{"formula": "Sr2MnNbO6", "sg": "I4/m, No. 87", "xc": "r²SCAN+U", "density [g cm⁻³]": 5.57, "energy above the lowest-energy combination of other phases [meV/atom]": -27}
{"formula": "lithium orthoniobate", "sg": "P2/c, No. 13", "xc": "r2SCAN", "energy spacing of the two uppermost valence bands [eV]": 0.05}
{"formula": "glassy O71.43Ta28.57", "case": "H interstitial defect (H_i)", "xc": "HSE06", "remark": "this method failed its lab check; a learned potential made the glass; the carrier often lies away from the defect", "SD of the (+1/0) level above EV over sites [eV]": 0.20, "SD of the (0/-1) level above EV over sites [eV]": 0.58}
{"formula": "barium thiosilicate", "sg": "Pnma, No. 62", "case": "at 300 K", "xc": "r²SCAN+rVV10", "frequency below which phonons contribute 50% of κL in 100 nm grains [cm⁻¹]": 44, "frequency below which phonons contribute 90% of κL in 100 nm grains [cm⁻¹]": 242}
{"formula": "Hf6NbIn5", "sg": "Cmmm, No. 65", "xc": "r2SCAN", "L* value": 77, "color coordinate a*": 0.00, "colour coordinate b*": 0.00, "C*": 1}
{"formula": "CsCl-type ErAu", "xc": "AM05", "formation energy per atom [eV atom⁻¹]": -0.87}
{"formula": "HfTiNi2Ge4", "sg": "P4mm, No. 99", "xc": "HISS", "cell volume per atom [Å³ per atom]": 14.9}
{"formula": "MgLaCoAl2", "sg": "P4/mmm", "case": "neutral Al-on-La antisite, 30-atom cell", "xc": "r2SCAN", "electronic DOS in a window of about ±0.4 eV centered on the Fermi energy [states/eV per atom]": 0.485}
{"formula": "In2GaAsBi2", "sg": "I-4m2, No. 119", "case": "on the lattice of In2GaAsSb2", "xc": "PET-MAD-S 1.6 (machine-learned potential)", "lowest zone-center optical phonon frequency (negative if imaginary) [cm⁻¹]": 32.32}
{"formula": "CaTiTeO6", "sg": "P312, No. 149", "case": "at 600 K", "xc": "r2SCAN", "lattice thermal conductivity along the a axis [W/m-K]": 4.2, "lattice thermal conductivity along the b axis [W/m-K]": 4.2, "κph ∥ c [W/m-K]": 2.3}
{"formula": "KAuI4", "sg": "P21/c", "xc": "r²SCAN+rVV10", "energy above the hull (EAH) [meV/atom]": 0.0, "cohesive energy per atom [eV atom⁻¹]": 2.37, "density [g cm⁻³]": 5.34, "ΔHf (incl. SOC) [eV atom⁻¹]": -0.607}
{"formula": "K6CdO4", "sg": "P63mc, No. 186", "case": "(11-20) surface plane, outermost layer K (out of KO), subsurface O (out of KO) and K", "xc": "r2SCAN", "depth of empty surface states below the conduction band minimum [eV]": 0.78, "direction-averaged surface stress (tensile positive) [N/m]": 0.1}
{"formula": "Li2GaBO4", "sg": "I-4", "xc": "r2SCAN", "magnitude of the B quadrupole coupling constant [MHz]": 0.025, "highest nuclear quadrupole resonance frequency of boron [MHz]": 0.012, "EFG Vzz (O) [×10²¹ V/m²]": 8.10, "electric field gradient asymmetry η at the oxygen nucleus": 0.69, "magnitude of the O quadrupole coupling constant [MHz]": 5.02, "highest nuclear quadrupole resonance frequency of oxygen [MHz]": 1.40}
{"formula": "Cs(NH3)NH2", "sg": "Pnma, No. 62", "xc": "r2SCAN", "Cs root mean square displacement (1D RMSD) at 0 K [angstrom]": 0.055, "N root mean square displacement (1D RMSD) at 0 K [angstrom]": 0.089, "H root mean square displacement (1D RMSD) at 0 K [angstrom]": 0.161}
{"formula": "lithium zinc thiophosphate", "sg": "I-4, No. 82", "xc": "r²SCAN + spin-orbit coupling", "spin splitting of the valence band [meV]": 0.00, "conduction-band spin splitting Δc [meV]": 0.00}
{"formula": "C5H9NO", "sg": "P21/c, No. 14", "xc": "r²SCAN+rVV10 shifted to the HSE06 gap", "RI at 589 nm (10° from the c axis)": 1.55, "RI at 589 nm (along b)": 1.64, "refractive index at 589 nm for light polarized at 11° to a": 1.73}
{"formula": "Mg2HgCdZn2As4", "sg": "I41cd, No. 110", "xc": "r2SCAN", "cell volume per atom [Å³ per atom]": 23.2}
{"formula": "WTiO4", "sg": "P21212", "xc": "PBEsol+DMFT", "calculated VBM–CBM gap [eV]": 0.00}
{"formula": "Zn3InGa2", "sg": "C2/m, No. 12", "xc": "r2SCAN", "reflectance at a wavelength of 450 nm [%]": 84, "reflectance at a wavelength of 550 nm [%]": 83, "reflectance at a wavelength of 633 nm [%]": 82, "reflectance at a wavelength of 650 nm [%]": 82}
{"formula": "Zr3Pt4As4", "sg": "I-42m", "xc": "PBEsol", "direction-averaged hole mass mh (harmonic mean) [mₑ]": 0.250, "shear modulus (VRH average) [GPa]": 42.51, "polycrystalline Young's modulus (Hill) [GPa]": 114.8, "stiffness matrix element C11 [GPa]": 167.0, "stiffness matrix element C12 [GPa]": 109.4}
{"formula": "ScCoGe", "sg": "Pnma, No. 62", "xc": "r2SCAN", "largest local moment [μB]": 0.98, "magnetization [T]": 0.00, "Fermi-level spin polarization magnitude [%]": 0.00, "energy of the lowest non-ferromagnetic order relative to the ferromagnetic state [meV per magnetic atom]": -38}
{"formula": "SrLaY2Se4", "sg": "P2/m, No. 10", "xc": "r²SCAN+rVV10", "5d-projected electron count per La site in the occupied bands": 2.3, "4f-projected electron count per La site in the occupied bands": 0.2, "centre of gravity of the occupied La 4f states with respect to the Fermi energy [eV]": -2.34, "4d-projected electron count per Y site in the occupied bands": 2.1, "4p-projected electron count per Se site in the occupied bands": 4.7, "centre of gravity of the occupied Se 4p states with respect to the Fermi energy [eV]": -4.82}
{"formula": "K6ZnBi5", "sg": "Pmmn, No. 59", "case": "(0 1 1) surface plane, outermost layer K, subsurface KBi and K", "xc": "r²SCAN+rVV10", "workfunction [eV]": 2.06}
{"formula": "CaMg2N2", "sg": "P-3m1", "case": "at 600 K", "xc": "r2SCAN", "a-axis κph within one 100 nm crystallite [W/m-K]": 6.3, "grain-interior phonon thermal conductivity parallel to b at 100 nm grain size [W/m-K]": 6.3, "κL ∥ c (within one 100 nm grain) [W/m-K]": 5.2}